First-principles data

| Compound | Symmetry | System | Theory | Remark | Result |
|---|---|---|---|---|---|
| tetragonal ordered Mg₀.₅Cd₀.₅Se | P4̄m2, #115 | Se antisite on the Cd site (Se_Cd) | r²SCAN+rVV10 with HSE06 band edges | - | E(-/2-) - E_VBM 1.99 eV; E_CBM - E(-/2-) 0.50 eV |
| scheelite-type CaMoO4 | I41/a | Ca on Mo's site | hybrid DFT (HSE06) | - | E(2-/4-) - E_VBM 3.20 eV; E_CBM - E(2-/4-) 1.86 eV |
| monoclinic Bi1 Ru1 Se1 | P2₁/c, #14 | As dopant on a Se site (As_Se) | r²SCAN with HSE06 band edges | - | E(0/-) - E_VBM 0.01 eV; E_CBM - E(0/-) 0.94 eV |
| La2Si2O7 | P1 | interstitial H | DD-RSH-CAM | - | E(+/-) - E_VBM 5.68 eV; E_CBM - E(+/-) 2.19 eV |
| α-Al2O3 | R-3c | C on Al's site | PBE0 | the host may rearrange around C_Al(-3) | E(-/3-) - E_VBM 6.47 eV |
| orthorhombic BaZn₂As₂ | - | K dopant on a Ba site (K_Ba) | DD-RSH-CAM | - | E(0/-) - E_VBM 0.00 eV; E_CBM - E(0/-) 0.75 eV |
| orthorhombic Ag2 S2 Sn1 Te1 | Imm2, #44 | Sn antisite on the Ag site (Sn_Ag) | r²SCAN+rVV10 with HSE06 band edges | further charges may be stable | E(+/0) - E_VBM 0.93 eV; E_CBM - E(+/0) 0.01 eV |
| orthorhombic S4 Y2 Zn1 | Pnma, #62 | missing Zn atom (V_Zn) | r²SCAN with HSE06 band edges | - | E(-/2-) - E_VBM 1.10 eV; E_CBM - E(-/2-) 2.28 eV |
| Ba3Sr3Sb2N2 | P63/mmc | Sb vacancy, site 2a at 0 0 0 | r²SCAN+rVV10 with HSE06 band edges | further charges may be stable | E(2+/+) - E_VBM 0.63 eV; E_CBM - E(2+/+) 0.72 eV; E(+/0) - E_VBM 1.34 eV; E_CBM - E(+/0) 0.01 eV |
| tetragonal ordered Mg₀.₄Cd₀.₆Se | I4̄m2, #119 | H at an interstitial site (Hᵢ) | hybrid DFT (HSE06) | - | E(+/-) - E_VBM 1.81 eV; E_CBM - E(+/-) 0.45 eV |
| Ag2HfF6 | P-62m | interstitial H | r²SCAN with HSE06 band edges | - | E(+/-) - E_VBM 3.33 eV |
| orthorhombic In1 S1 | Pnnm, #58 | missing S atom (V_S) | r²SCAN with HSE06 band edges | - | E(2+/0) - E_VBM 1.15 eV; E_CBM - E(2+/0) 1.05 eV; E(0/-) - E_VBM 1.71 eV; E_CBM - E(0/-) 0.49 eV; E(-/2-) - E_VBM 1.92 eV; E_CBM - E(-/2-) 0.28 eV |